DFT results

Mg<sub>2</sub>Au<sub>2</sub>Al (space group P4/mbm)
functional: r2SCAN
spectral extent of optical hyperbolicity: 0.00 eV
⟨ε<sub>2</sub>^inter⟩ (800–2500 nm): 46

SrAgZnGa<sub>2</sub> (space group I-4m2)
functional: r2SCAN
spectral extent of optical hyperbolicity: 0.00 eV
⟨ε<sub>2</sub>^inter⟩ (800–2500 nm): 22

MgNiIn4 (space group I4/mcm)
functional: r2SCAN
spectral extent of optical hyperbolicity: 0.00 eV
⟨ε<sub>2</sub>^inter⟩ (800–2500 nm): 51

Ba<sub>2</sub>Mg<sub>6</sub>Al<sub>3</sub> (space group P-62m)
functional: r2SCAN
spectral extent of optical hyperbolicity: 0.00 eV
⟨ε<sub>2</sub>^inter⟩ (800–2500 nm): 35

YZrPd6 (space group P4/mmm)
functional: r2SCAN
spectral extent of optical hyperbolicity: 0.00 eV
⟨ε<sub>2</sub>^inter⟩ (800–2500 nm): 3.9

Ca<sub>3</sub>Sn<sub>5</sub> (space group Cmcm)
functional: r2SCAN
spectral extent of optical hyperbolicity: 0.00 eV
⟨ε<sub>2</sub>^inter⟩ (800–2500 nm): 37

Ba<sub>3</sub>SnN (space group P6<sub>3</sub>/mmc)
functional: r2SCAN+rVV10
spectral extent of optical hyperbolicity: 0.06 eV
⟨ε<sub>2</sub>^inter⟩ (800–2500 nm): 5.2

Pd<sub>2</sub>Pt<sub>3</sub>Zn<sub>4</sub> (space group P-3m1)
functional: r2SCAN
spectral extent of optical hyperbolicity: 0.00 eV
⟨ε<sub>2</sub>^inter⟩ (800–2500 nm): 45

ScPdGa (space group P6<sub>3</sub>/mmc)
functional: r2SCAN
spectral extent of optical hyperbolicity: 0.00 eV
⟨ε<sub>2</sub>^inter⟩ (800–2500 nm): 22

SrCu<sub>2</sub>GaAl (space group Imm2)
functional: r2SCAN
spectral extent of optical hyperbolicity: 0.00 eV
⟨ε<sub>2</sub>^inter⟩ (800–2500 nm): 30

Ca<sub>3</sub>Mg<sub>2</sub> (space group Fdd2)
functional: r2SCAN
spectral extent of optical hyperbolicity: 0.00 eV
⟨ε<sub>2</sub>^inter⟩ (800–2500 nm): 27

SrMg<sub>2</sub>Pd<sub>3</sub> (space group P6/mmm)
functional: r2SCAN
spectral extent of optical hyperbolicity: 0.00 eV
⟨ε<sub>2</sub>^inter⟩ (800–2500 nm): 23

Sr<sub>2</sub>Pt<sub>4</sub>GaSi<sub>3</sub> (space group P-4m2)
functional: r2SCAN
spectral extent of optical hyperbolicity: 0.00 eV
⟨ε<sub>2</sub>^inter⟩ (800–2500 nm): 40

Pt<sub>2</sub>Cu<sub>3</sub>Ga<sub>8</sub> (space group Cmmm)
functional: r2SCAN
spectral extent of optical hyperbolicity: 0.00 eV
⟨ε<sub>2</sub>^inter⟩ (800–2500 nm): 43

Mg<sub>3</sub>Zn<sub>8</sub>In (space group P3m1)
functional: r2SCAN
spectral extent of optical hyperbolicity: 0.00 eV
⟨ε<sub>2</sub>^inter⟩ (800–2500 nm): 96

Hf2RhAu (space group C2/m)
functional: r2SCAN
spectral extent of optical hyperbolicity: 0.00 eV
⟨ε<sub>2</sub>^inter⟩ (800–2500 nm): 44